DFT results

Formula	Theory	Remark	Result
Al-terminated Ti2AlN(0001) (211 MAX type) with a Nb(110) overlayer	r2SCAN+rVV10	this method failed its lab check	work of interfacial separation per unit area 3.81 J/m2; work of adhesion (lesser of the work of separation and twice the metal surface energy) 3.81 J/m2; contact angle 57 degrees
Sr3P4(010) grown on Cu3AsS4(010)	r2SCAN+rVV10	-	interface separation energy 0.869 J/m2; shortest nearest-neighbour distance across the interface 2.18 angstrom; interfacial dipole energy -1.53 eV
ScAl3(111) grown on Ti2Se(010)	r2SCAN+rVV10	-	interface separation energy 2.29 J/m2; shortest nearest-neighbour distance across the interface 2.44 angstrom; contact potential across the interface 0.634 eV
Ti3AlC(100) grown on Pt2Si(100)	r2SCAN+rVV10	-	interface separation energy 3.43 J/m2; shortest nearest-neighbour distance across the interface 2.42 angstrom; contact potential across the interface -1.61 eV
Pna21 BiInO3(010) on Pbcn CaB2O4(001)	r2SCAN+rVV10	-	interface separation energy 0.76 J/m2; shortest nearest-neighbour distance across the interface 2.11 angstrom; interfacial dipole energy 0.60 eV
NaO(10-10) grown on SrO(100)	r2SCAN+rVV10	-	interface separation energy 0.99 J/m2; shortest nearest-neighbour distance across the interface 2.27 angstrom; interfacial dipole energy -0.63 eV
P21/m TaSe3(001) on I41/a SrMoO4(101)	r2SCAN+rVV10	this method failed a lab check: work of separation	interface separation energy 0.33 J/m2
Hf3Al3C5(0001) grown on ε-GaSe(0001)	r2SCAN+rVV10	this method failed a lab check: work of separation	interface separation energy 0.833 J/m2
LaH2(110) grown on La2Zr2O7(110)	r2SCAN+rVV10	this method failed a lab check: work of separation	interface separation energy 1.40 J/m2
Cu(100) grown on MgIn2S4(100)	r2SCAN+rVV10	this method failed a lab check: work of separation	interface separation energy 1.56 J/m2
Ba2ZnAs2(110) grown on Cu3PSe4(010)	r2SCAN+rVV10	-	interface separation energy 0.70 J/m2; shortest nearest-neighbour distance across the interface 2.36 angstrom; interfacial dipole energy -2.06 eV
TiO2(100) (rutile structure) with a Rh(111) overlayer	r2SCAN+rVV10	this method failed a lab check: a work of adhesion's change between two substrates	work of interfacial separation per unit area 0.91 J/m2; work of adhesion (lesser of the work of separation and twice the metal surface energy) 0.91 J/m2; contact angle 131 degrees